Computed values

CrSnMoO6 in P4_2nm, #102 was studied in r2SCAN+U, where its √⟨u²⟩ per Cartesian component for Cr at 298 K equals 0.053 Å, its √⟨u²⟩ per Cartesian component for Sn at 298 K equals 0.054 Å, its √⟨u²⟩ per Cartesian component for Mo at 298 K equals 0.051 Å and its √⟨u²⟩ per Cartesian component for O at 298 K equals 0.069 Å.
Within DFT (r2SCAN), Li2CdZrF8 in I-4, #82 is found to have a √⟨u²⟩ per Cartesian component for Li at 298 K of 0.118 Å, a √⟨u²⟩ per Cartesian component for Cd at 298 K of 0.088 Å, a √⟨u²⟩ per Cartesian component for Zr at 298 K of 0.078 Å and a √⟨u²⟩ per Cartesian component for F at 298 K of 0.112 Å.
Within DFT (r2SCAN), Sr2CaO3 in P-3m1, #164 is found to have a √⟨u²⟩ per Cartesian component for Sr at 298 K of 0.074 Å, a √⟨u²⟩ per Cartesian component for Ca at 298 K of 0.079 Å and a √⟨u²⟩ per Cartesian component for O at 298 K of 0.084 Å.
Na6SnCl8 in Fm-3m, #225 was studied in r2SCAN+rVV10, where its √⟨u²⟩ per Cartesian component for Na at 298 K equals 0.150 Å, its √⟨u²⟩ per Cartesian component for Sn at 298 K equals 0.135 Å and its √⟨u²⟩ per Cartesian component for Cl at 298 K equals 0.146 Å.
Sr2Al2GeO7 in P21 was studied in DFT (r2SCAN), where its √⟨u²⟩ per Cartesian component for Sr at 298 K equals 0.086 Å, its √⟨u²⟩ per Cartesian component for Al at 298 K equals 0.070 Å, its √⟨u²⟩ per Cartesian component for Ge at 298 K equals 0.068 Å and its √⟨u²⟩ per Cartesian component for O at 298 K equals 0.090 Å.
Within DFT (r2SCAN), Ca3Al2P4 in C2/c, #15 is found to have a √⟨u²⟩ per Cartesian component for Ca at 298 K of 0.105 Å, a √⟨u²⟩ per Cartesian component for Al at 298 K of 0.084 Å and a √⟨u²⟩ per Cartesian component for P at 298 K of 0.087 Å.
Within DFT (r2SCAN), Ba3ZnB5O10(PO4) (BZBP) in Pmn2_1, #31 is found to have a √⟨u²⟩ per Cartesian component for Ba at 298 K of 0.094 Å, a √⟨u²⟩ per Cartesian component for Zn at 298 K of 0.086 Å, a √⟨u²⟩ per Cartesian component for B at 298 K of 0.078 Å, a √⟨u²⟩ per Cartesian component for P at 298 K of 0.076 Å and a √⟨u²⟩ per Cartesian component for O at 298 K of 0.094 Å.
Within DFT (r2SCAN), Ca3AlP3 in Cmce, #64 is found to have a √⟨u²⟩ per Cartesian component for Ca at 298 K of 0.105 Å, a √⟨u²⟩ per Cartesian component for Al at 298 K of 0.089 Å and a √⟨u²⟩ per Cartesian component for P at 298 K of 0.097 Å.
La6UO12 in R-3, #148 was studied in DFT (r2SCAN), where its √⟨u²⟩ per Cartesian component for La at 298 K equals 0.070 Å, its √⟨u²⟩ per Cartesian component for U at 298 K equals 0.058 Å and its √⟨u²⟩ per Cartesian component for O at 298 K equals 0.089 Å.
SrZnPF in P4/nmm, #129 was studied in DFT (r2SCAN), where its √⟨u²⟩ per Cartesian component for Sr at 298 K equals 0.091 Å, its √⟨u²⟩ per Cartesian component for Zn at 298 K equals 0.100 Å, its √⟨u²⟩ per Cartesian component for P at 298 K equals 0.088 Å and its √⟨u²⟩ per Cartesian component for F at 298 K equals 0.099 Å.
NiPd3Si4 in P21/m was studied in DFT (r2SCAN), where its √⟨u²⟩ per Cartesian component for Ni at 298 K equals 0.076 Å, its √⟨u²⟩ per Cartesian component for Pd at 298 K equals 0.073 Å and its √⟨u²⟩ per Cartesian component for Si at 298 K equals 0.077 Å.
Within DFT (r2SCAN), MgZr3N in Pm-3m is found to have a √⟨u²⟩ per Cartesian component for Mg at 298 K of 0.081 Å, a √⟨u²⟩ per Cartesian component for Zr at 298 K of 0.076 Å and a √⟨u²⟩ per Cartesian component for N at 298 K of 0.071 Å.
γ-yttrium disilicate was studied in DFT (r2SCAN), where its √⟨u²⟩ per Cartesian component for Y at 298 K equals 0.070 Å, its √⟨u²⟩ per Cartesian component for Si at 298 K equals 0.064 Å and its √⟨u²⟩ per Cartesian component for O at 298 K equals 0.091 Å.
Within DFT (r2SCAN), BiMgRuO6 in P-31c, #163 is found to have a √⟨u²⟩ per Cartesian component for Bi at 298 K of 0.074 Å, a √⟨u²⟩ per Cartesian component for Mg at 298 K of 0.085 Å, a √⟨u²⟩ per Cartesian component for Ru at 298 K of 0.063 Å and a √⟨u²⟩ per Cartesian component for O at 298 K of 0.081 Å.
RbLi6(BO3)2F in Pnma, #62 was studied in DFT (r2SCAN), where its √⟨u²⟩ per Cartesian component for Rb at 298 K equals 0.146 Å, its √⟨u²⟩ per Cartesian component for Li at 298 K equals 0.113 Å, its √⟨u²⟩ per Cartesian component for B at 298 K equals 0.084 Å, its √⟨u²⟩ per Cartesian component for O at 298 K equals 0.101 Å and its √⟨u²⟩ per Cartesian component for F at 298 K equals 0.144 Å.
Within DFT (r2SCAN), La3MnGaS7 in P6_3, #173 is found to have a √⟨u²⟩ per Cartesian component for La at 298 K of 0.094 Å, a √⟨u²⟩ per Cartesian component for Mn at 298 K of 0.102 Å, a √⟨u²⟩ per Cartesian component for Ga at 298 K of 0.093 Å and a √⟨u²⟩ per Cartesian component for S at 298 K of 0.095 Å.
Within r2SCAN+U, La2BiNiO6 in P21/c is found to have a √⟨u²⟩ per Cartesian component for La at 298 K of 0.082 Å, a √⟨u²⟩ per Cartesian component for Bi at 298 K of 0.070 Å, a √⟨u²⟩ per Cartesian component for Ni at 298 K of 0.071 Å and a √⟨u²⟩ per Cartesian component for O at 298 K of 0.097 Å.
Within DFT (r2SCAN), perovskite calcium zirconium sulfide in Pnma, #62 is found to have a √⟨u²⟩ per Cartesian component for Ca at 298 K of 0.117 Å, a √⟨u²⟩ per Cartesian component for Zr at 298 K of 0.089 Å and a √⟨u²⟩ per Cartesian component for S at 298 K of 0.099 Å.
Within DFT (r2SCAN), Ag2FeGeSe4 in Pmn21 is found to have a √⟨u²⟩ per Cartesian component for Ag at 298 K of 0.181 Å, a √⟨u²⟩ per Cartesian component for Fe at 298 K of 0.128 Å, a √⟨u²⟩ per Cartesian component for Ge at 298 K of 0.113 Å and a √⟨u²⟩ per Cartesian component for Se at 298 K of 0.128 Å.
Within r2SCAN+rVV10, Na6CaI8 in Fm-3m, #225 is found to have a √⟨u²⟩ per Cartesian component for Na at 298 K of 0.177 Å, a √⟨u²⟩ per Cartesian component for Ca at 298 K of 0.150 Å and a √⟨u²⟩ per Cartesian component for I at 298 K of 0.152 Å.
full-Heusler Co2MnSn was studied in DFT (r2SCAN), where its √⟨u²⟩ per Cartesian component for Co at 298 K equals 0.066 Å, its √⟨u²⟩ per Cartesian component for Mn at 298 K equals 0.065 Å and its √⟨u²⟩ per Cartesian component for Sn at 298 K equals 0.062 Å.
Ba2P2O7 in Pnma was studied in DFT (r2SCAN), where its √⟨u²⟩ per Cartesian component for Ba at 298 K equals 0.091 Å, its √⟨u²⟩ per Cartesian component for P at 298 K equals 0.085 Å and its √⟨u²⟩ per Cartesian component for O at 298 K equals 0.112 Å.
trigonal magnesium arsenide was studied in DFT (r2SCAN), where its √⟨u²⟩ per Cartesian component for Mg at 298 K equals 0.117 Å and its √⟨u²⟩ per Cartesian component for As at 298 K equals 0.095 Å.
Within r2SCAN+U, Cs2NaVF6 in C2/m, #12 is found to have a √⟨u²⟩ per Cartesian component for Cs at 298 K of 0.128 Å, a √⟨u²⟩ per Cartesian component for Na at 298 K of 0.115 Å, a √⟨u²⟩ per Cartesian component for V at 298 K of 0.095 Å and a √⟨u²⟩ per Cartesian component for F at 298 K of 0.133 Å.
Within r2SCAN+U, Ag2FeGaO4 in P-3m1, #164 is found to have a √⟨u²⟩ per Cartesian component for Ag at 298 K of 0.091 Å, a √⟨u²⟩ per Cartesian component for Fe at 298 K of 0.072 Å, a √⟨u²⟩ per Cartesian component for Ga at 298 K of 0.067 Å and a √⟨u²⟩ per Cartesian component for O at 298 K of 0.075 Å.
Li5ReN4 in Pmmn, #59 was studied in DFT (r2SCAN), where its √⟨u²⟩ per Cartesian component for Li at 298 K equals 0.109 Å, its √⟨u²⟩ per Cartesian component for Re at 298 K equals 0.061 Å and its √⟨u²⟩ per Cartesian component for N at 298 K equals 0.082 Å.
Within DFT (r2SCAN), chalcopyrite Ga2AsP is found to have a √⟨u²⟩ per Cartesian component for Ga at 298 K of 0.087 Å, a √⟨u²⟩ per Cartesian component for As at 298 K of 0.081 Å and a √⟨u²⟩ per Cartesian component for P at 298 K of 0.080 Å.
ZnCrRhO4 in Imma, #74 was studied in r2SCAN+U, where its √⟨u²⟩ per Cartesian component for Zn at 298 K equals 0.071 Å, its √⟨u²⟩ per Cartesian component for Cr at 298 K equals 0.058 Å, its √⟨u²⟩ per Cartesian component for Rh at 298 K equals 0.052 Å and its √⟨u²⟩ per Cartesian component for O at 298 K equals 0.067 Å.
Within r2SCAN+U, NaMo2(PO4)3 in C2 is found to have a √⟨u²⟩ per Cartesian component for Na at 298 K of 0.145 Å, a √⟨u²⟩ per Cartesian component for Mo at 298 K of 0.064 Å, a √⟨u²⟩ per Cartesian component for P at 298 K of 0.068 Å and a √⟨u²⟩ per Cartesian component for O at 298 K of 0.108 Å.
MnVSbO6 in Pbcn, #60 was studied in r2SCAN+U, where its √⟨u²⟩ per Cartesian component for Mn at 298 K equals 0.076 Å, its √⟨u²⟩ per Cartesian component for V at 298 K equals 0.060 Å, its √⟨u²⟩ per Cartesian component for Sb at 298 K equals 0.054 Å and its √⟨u²⟩ per Cartesian component for O at 298 K equals 0.076 Å.
Within DFT (r2SCAN), SrMgP3O2N5 in P2_1/c, #14 is found to have a √⟨u²⟩ per Cartesian component for Sr at 298 K of 0.091 Å, a √⟨u²⟩ per Cartesian component for Mg at 298 K of 0.076 Å, a √⟨u²⟩ per Cartesian component for P at 298 K of 0.058 Å, a √⟨u²⟩ per Cartesian component for O at 298 K of 0.081 Å and a √⟨u²⟩ per Cartesian component for N at 298 K of 0.077 Å.
Within DFT (r2SCAN), Sc2Se2S in C2/m, #12 is found to have a √⟨u²⟩ per Cartesian component for Sc at 298 K of 0.092 Å, a √⟨u²⟩ per Cartesian component for Se at 298 K of 0.088 Å and a √⟨u²⟩ per Cartesian component for S at 298 K of 0.088 Å.